Computed values

Compound, Space group, Method, Result
SrPdCu, "Imma, no. 74", r²SCAN, "r2SCAN square-wire resistivity ρ (w = 8 nm, T = 300 K, any SOC correction included) 38.3 micro-ohm cm; Drude momentum relaxation time of electrons at 300 K in r2SCAN, with any spin-orbit coupling correction included 26.0 fs; phonon-limited resistivity at 77 K from the Ziman formula (r2SCAN, including any spin-orbit correction) 2.73 micro-ohm cm; plasma energy ħω_p calculated with r2SCAN, including any SOC shift 3.69 eV; r2SCAN phonon-limited temperature coefficient of resistivity α at 300 K with any correction for spin-orbit coupling 0.347 % per K; electrical resistivity anisotropy ratio (max/min) 1.16"
ScNb3C4, Cmmm, r²SCAN, "r2SCAN square-wire resistivity ρ (w = 8 nm, T = 300 K, any SOC correction included) 33.5 micro-ohm cm; Drude momentum relaxation time of electrons at 300 K in r2SCAN, with any spin-orbit coupling correction included 6.5 fs; phonon-limited resistivity at 77 K from the Ziman formula (r2SCAN, including any spin-orbit correction) 2.86 micro-ohm cm; unscreened plasma frequency ω_p from the r²SCAN functional 5.16 eV; r2SCAN phonon-limited temperature coefficient of resistivity α at 300 K with any correction for spin-orbit coupling 0.440 % per K; r2SCAN electrical resistivity anisotropy ratio (max/min, including any SOC correction) 1.15"
A15 V3As, -, r²SCAN, "r2SCAN square-wire resistivity ρ (w = 8 nm, T = 300 K, any SOC correction included) 99.9 micro-ohm cm; Drude relaxation time at 300 K 12.61 fs; phonon-limited resistivity at 77 K from the Ziman formula (r2SCAN, including any spin-orbit correction) 5.45 micro-ohm cm; unscreened plasma frequency ω_p from the r²SCAN functional 2.27 eV; r2SCAN phonon-limited temperature coefficient of resistivity α at 300 K with any correction for spin-orbit coupling 0.409 % per K; r2SCAN electrical resistivity anisotropy ratio (max/min, including any SOC correction) 1.00"